First-principles data

| Formula | Space group | Functional | Field gradient Vzz (Zn) [×10²¹ V/m²] | Field gradient's asymmetry (Zn) | Quadrupole coupling size (Zn) [MHz] | Highest NQR line (Zn) [MHz] | Field gradient Vzz (Fe) [×10²¹ V/m²] | Field gradient's asymmetry (Fe) |
|---|---|---|---|---|---|---|---|---|
| ZnFeSi₄O₁₀ | P4/ncc | r2SCAN+U | 1.62 | 0.00 | 4.78 | 1.43 | -2.79 | 0.00 |